calcium scandium gallium telluride Ca2Sc3GaTe8 (space group No. 6); r2SCAN; conventional cell volume (Z = 1) 467.9 Å³; volume per atom 33.42 Å³
AcPt2Be2C (space group I4/mmm); PBEsol; conventional cell volume (Z = 2) 180.7 Å³; volume per atom 15.06 Å³
tetradymite-type Hf2PTe2 (space group R-3m); r²SCAN+rVV10; conventional cell volume (hexagonal axes, 15 atoms) 370.7 Å³
SrCaPt2Ga2 (space group P-3m1); SOGGA; conventional cell volume (6 atoms) 128.4 Å³; volume per atom 21.40 Å³
Cd1 Cu2 Se1 Sn1 Te3 (space group No. 39); PBEsol; conventional cell volume 894.5 Å³; number of formula units Z 4
intermetallic LiV4Ru5 (space group No. 123); r2SCAN; conventional cell volume (10 atoms) 131.4 Å³
strontium rhodium lead silicide Sr4Rh4PbSi3 (space group No. 107); r2SCAN; conventional cell volume (24 atoms) 615.0 Å³; volume per atom 25.62 Å³
hafnium niobium titanium oxide HfNbTi2O8 (space group No. 35); PBEsol; conventional cell volume 269.2 Å³; number of formula units Z 2; volume per atom 11.22 Å³